First-principles data

When cubic magnesium fluorozirconate (ion: Mn2+) is calculated with r2SCAN+U, scaled to measurement, the r²SCAN+U emission energy E_em of Mn²⁺ is 2.09 eV.